DFT results

HgAuF5 [P-1] by r²SCAN with spin-orbit coupling → CBM spin splitting (r2SCAN) 0.000 meV, valence-band-edge spin splitting calculated with r²SCAN 0.000 meV, Rashba coupling strength α_R at the bottom of the conduction band in r2SCAN 0.00 eV Å, r2SCAN Rashba coefficient α_R at the valence band maximum 0.00 eV Å, valence-band-edge valley splitting calculated with r²SCAN 0.000 meV
chalcopyrite ZnSiSb2 by r²SCAN with spin-orbit coupling → CBM spin splitting (r2SCAN) 30 meV, Rashba coupling strength α_R at the bottom of the conduction band in r2SCAN 0.98 eV Å, uniaxial spin fraction at the CB edge (r2SCAN) 100 %, r²SCAN-calculated overall uniaxial share of spin polarisation at the conduction band edge 50 %, valence-band-edge valley splitting calculated with r²SCAN 0.000 meV